Calculated properties

Q: What does SevenNet-l3i5+D3(BJ) (machine-learned potential) give for CO2 (space group P6222)?
A: The unit-cell volume (9 atoms) is 74.87 Å³.

Q: What does r2SCAN+D3(BJ)-ATM+SOC give for Ne (space group Fm-3m)?
A: The unit-cell volume (4 atoms) is 69.38 Å³.

Task: estimate the PET-OMat-S (machine-learned potential) result for Ni2Ge (space group P63/mmc).
Answer: unit-cell volume 71.08 Å³ and number of formula units Z 2

Task: estimate the rev-vdW-DF2 result for fluorite-type LaH2 (space group Fm-3m).
Answer: unit-cell volume (Z = 4) 179.6 Å³

Task: estimate the r²SCAN result for Ga5IrTi3 (space group P-62m, no. 189).
Answer: unit-cell volume 141.4 Å³ and number of formula units Z 1

Task: estimate the GGA-PBEsol result for Hf3O8Si (space group P-43m, no. 215).
Answer: unit-cell volume (12 atoms) 122.7 Å³

Task: estimate the r²SCAN result for CsCuH2 (space group Immm, no. 71).
Answer: unit-cell volume 309.6 Å³, number of atoms in the cell 16 and volume per atom 19.35 Å³

Task: estimate the r²SCAN result for AlB4Mg6Sc (space group P-6m2, no. 187).
Answer: unit-cell volume (12 atoms) 186.7 Å³